First-principles data

At the r2SCAN+rVV10 with HSE06 band edges level, Fm-3m TaN(100) on Pca21 ZrO2(100) (remark: this method failed a lab check: a barrier's change between two metals on one substrate) shows a φ_Bn of 1.00 eV and a φ_Bp of 4.50 eV.
At the r2SCAN+rVV10 with HSE06 band edges level, a film of Cu2GeTe3(010) on Ag3PO4(110) (remark: this method failed a lab check: a barrier's change between two metals on one substrate) shows a φ_Bn of 0.72 eV and a φ_Bp of 1.04 eV.
According to r2SCAN+rVV10 with HSE06 band edges, P213 CoSi(110) on Pnma MoO3(100) (remark: this method failed a lab check: a barrier's change between two metals on one substrate) has a φ_Bn of 0.184 eV and a φ_Bp of 3.02 eV.
According to r2SCAN+rVV10 with HSE06 band edges, a film of TaC(100) on triclinic HfZrO4(001) [baddeleyite (001)], lattice match 2 (remark: this method failed a lab check: a barrier's change between two metals on one substrate) has a φ_Bn of 1.72 eV and a φ_Bp of 3.65 eV.
According to r2SCAN with HSE06 band edges, Be on BAs(001) (remark: this method failed a lab check: a barrier's change between two contacts on one III–V crystal; this method failed a lab check: a barrier's change between two nitrides or other such compounds on Si or Ge) has a φ_Bn of 1.09 eV and a φ_Bp of 0.672 eV.
At the r2SCAN with HSE06 band edges level, Zr3Ir on Si(001) (remark: this method failed its lab check) shows a φ_Bn of 0.30 eV and a φ_Bp of 0.82 eV.
At the r2SCAN with HSE06 band edges level, TaPt2 on top of ZnSe(001) (remark: this method failed its lab check) shows a φ_Bn of 0.83 eV and a φ_Bp of 1.46 eV.
According to r2SCAN with HSE06 band edges, Ti3AlC2 on top of c-BN(001) (remark: this method failed its lab check) has a φ_Bn of 2.08 eV and a φ_Bp of 3.70 eV.
According to r2SCAN+rVV10 with HSE06 band edges, a film of TaRu(110) on In2Ge2O7(111) (remark: this method failed a lab check: a barrier's change between two metals on one substrate) has a φ_Bn of -0.123 eV and a φ_Bp of 4.00 eV.
At the r2SCAN+rVV10 with HSE06 band edges level, Ag(001) on a LaScO3(001) substrate shows a φ_Bn of 2.69 eV.
At the r2SCAN+rVV10 with HSE06 band edges level, a film of YSb(100) on triclinic HfZrO4(110) [baddeleyite (110)] (remark: this method failed a lab check: a barrier's change between two metals on one substrate) shows a φ_Bn of 1.13 eV and a φ_Bp of 4.24 eV.
According to r2SCAN+rVV10 with HSE06 band edges, C2/m Nb2Se(001) on P-3m1 ZrS2(0001) (remark: this method failed a lab check: a barrier's change between two metals on one substrate) has a φ_Bn of 0.225 eV and a φ_Bp of 1.45 eV.
At the r2SCAN+rVV10 with HSE06 band edges level, a film of MoSi2(001) on YScO3(001) (remark: this method failed a lab check: a barrier's change between two metals on one substrate) shows a φ_Bn of 2.41 eV and a φ_Bp of 3.89 eV.
At the r2SCAN+rVV10 with HSE06 band edges level, a film of Al(100) on Ge(100) (remark: this method failed a lab check: a barrier's change between two metals on one substrate) shows a φ_Bn of 0.560 eV and a φ_Bp of 0.111 eV. Experiment gives Al on Ge a Schottky barrier for electrons of 0.48 eV (300 K, n-type; average where reported values spread) and a Schottky barrier for holes of 0.18 eV (Fermi level above valence maximum at interface, from Schottky barrier data).
At the r2SCAN+rVV10 with HSE06 band edges level, a film of Ag(100) on ZnGa2Te4(100) (remark: this method failed a lab check: a barrier's change between two metals on one substrate) shows a φ_Bn of 0.789 eV and a φ_Bp of 0.750 eV.
According to r2SCAN+rVV10 with HSE06 band edges, a film of CuAl(001) on SrTiO3(100) (remark: this method failed a lab check: a barrier's change between two metals on one substrate) has a φ_Bn of 0.18 eV and a φ_Bp of 3.16 eV.
At the r2SCAN+rVV10 with HSE06 band edges level, a film of VN(100) on Cu2HgSiTe4(001) (remark: this method failed a lab check: a barrier's change between two metals on one substrate) shows a φ_Bn of 0.19 eV and a φ_Bp of 0.51 eV.
At the r2SCAN with HSE06 band edges level, Zr2Ni on top of InAlAs2(001) (remark: this method failed its lab check) shows a φ_Bn of 0.47 eV and a φ_Bp of 0.89 eV.
At the r2SCAN with HSE06 band edges level, ZrN on top of Ge(001) (remark: this method failed a lab check: a barrier's change between two nitrides or other such compounds on Si or Ge) shows a φ_Bn of 0.698 eV and a φ_Bp of -0.0449 eV.
According to r2SCAN+rVV10 with HSE06 band edges, a film of Th(111) on RbPrSe2(10-14) (remark: this method failed a lab check: a barrier's change between two metals on one substrate; 4f levels left out) has a φ_Bn of 0.295 eV and a φ_Bp of 2.22 eV.
According to r2SCAN with HSE06 band edges, PdTe2 on top of SiGe(110) (remark: this method failed its lab check) has a φ_Bn of 0.62 eV and a φ_Bp of 0.41 eV.
At the r2SCAN with HSE06 band edges level, RhSn2 on top of ZnO(10-10) (remark: this method failed its lab check) shows a φ_Bn of 0.11 eV and a φ_Bp of 2.39 eV.
According to r2SCAN+rVV10 with HSE06 band edges, a film of ZrSiSe(001) on Bi4Ge3O12(100), lattice match 2 (remark: this method failed a lab check: a barrier's change between two metals on one substrate) has a φ_Bn of 1.94 eV and a φ_Bp of 2.64 eV.
According to r2SCAN+rVV10 with HSE06 band edges, Fm-3m CoSi2(110) on F-43m CdS(110) (remark: this method failed a lab check: a barrier's change between two metals on one substrate) has a φ_Bn of 0.380 eV and a φ_Bp of 1.73 eV.